Calculated properties

r2SCAN with HSE06 band edges run on Cd2SnGeP4 in I-4, Sn on Cd's site, site 2a at 0 0 0, in the growth that favours it most (remark: further charges may be stable) finished: defect formation energy at the valence band maximum (q = +2) = -0.86 eV
r2SCAN+rVV10 with HSE06 band edges run on AgHg2AlTe4 (silver mercury aluminum telluride) in I-42m, #121, point defect V_Ag, in the growth that favours it most finished: defect formation energy at the valence band maximum (q = 0) = 0.62 eV, defect formation energy at the valence band maximum (q = -1) = 0.65 eV
r2SCAN+rVV10 with HSE06 band edges run on CH10AlFN2O6P2 in Cmcm, #63, point defect V_C, in equilibrium with the phases into which the crystal would decompose (remark: further charges may be stable) finished: defect formation energy at the valence band maximum (q = +2) = -0.86 eV, defect formation energy at the valence band maximum (q = +1) = 0.84 eV, defect formation energy at the valence band maximum (q = 0) = 2.16 eV, defect formation energy at the valence band maximum (q = -1) = 8.07 eV, defect formation energy at the valence band maximum (q = -2) = 13.94 eV
r2SCAN+rVV10 with HSE06 band edges run on Ba2YGaTe5 (barium yttrium gallium telluride) in Cmc2_1, #36, point defect V_Te, site 4a at 0 0.5 0.92, in the growth that favours it most (remark: further charges may be stable) finished: defect formation energy at the valence band maximum (q = +2) = 0.46 eV, defect formation energy at the valence band maximum (q = +1) = 0.95 eV, defect formation energy at the valence band maximum (q = 0) = 1.17 eV